Simulation summary

crystal & space group & system & functional & electronic DOS in a window of about ±0.2 eV centered on the Fermi energy [states/eV per atom] \\
\hline
C2 Hf1 Ta1(110) surface & P4/mmm, tetragonal & d_slab = 11.3 Å & DFT (PBEsol) & 0.312 \\